Calculated properties

[r2SCAN] perovskite KMgF3 in Pm-3m: volume of the conventional unit cell = 63.10 Å³, number of formula units Z = 1
[PBEsol] W4Pd5Pt3 in #5: unit cell volume = 353.8 Å³, number of formula units Z = 2, volume per atom = 14.74 Å³
[TPSS] ScInAlN3 in P3m1: conventional cell volume (Z = 1) = 65.63 Å³
[r2SCAN] WO3 (tungstic oxide) in #167: volume of the unit cell (hexagonal axes) = 313.4 Å³, number of formula units Z = 6, volume per atom = 13.06 Å³
[r²SCAN+SOC] CsSnFBr2 in #11: volume of the conventional unit cell (10 atoms) = 319.3 Å³, volume per atom = 31.93 Å³
[HSE06] SrFe2Sb2 in #164 (remark: doubtful: it relaxed to a cell whose proportions differ from the given one's by over 8%): unit cell volume = 131.9 Å³, number of formula units Z = 1, volume per atom = 26.37 Å³
[r²SCAN+rVV10+SOC] Rb2ZrClI4Br in #107: cell volume V (18 atoms) = 691.4 Å³
[vdW-DF-cx] Re2SeS3 in Imm2: unit-cell volume = 428.6 Å³, number of atoms in the cell = 24